formula	symmetry	functional	volume per atom [Å³/atom]
Cr3O8	Pnnm	r2SCAN+U	13.9
Sc3InO	Pmmm	PBEsol	17.5
Sr2PdSi3	Fmmm	r²SCAN	23.1
Eu(OH)F	C2/m	r²SCAN	13.9
IrAl3	P6_3/mmc	PBEsol	15.3
V3W2Cr	Cmmm	r²SCAN	14.0
GdFeSc30Te16S32	Pmm2	r2SCAN+rVV10	24.9
ZrNbSe2Te2	P3m1	BEEF-vdW	27.4